DFT results

Compound  Theory  Remark  Result
HfRh₃ deposited on AlP(001)  r²SCAN with HSE06 band edges  this method failed its lab check  electron barrier 0.73 eV; hole barrier 1.53 eV
WN(101̄0)/Ge(111) stack, coincidence cell 3  r²SCAN+rVV10 with HSE06 band edges  this method failed a lab check: a barrier's change between two metals on one substrate  electron barrier 0.747 eV; hole barrier -0.0756 eV
Ta(110) on Al-ended LiAlO2(101) (γ-LiAlO2 structure)  r²SCAN+rVV10 with HSE06 band edges  -  electron barrier 2.60 eV
Pd₂As deposited on 6H-SiC(0001̄)  r²SCAN with HSE06 band edges  this method failed its lab check  electron barrier 0.78 eV; hole barrier 2.13 eV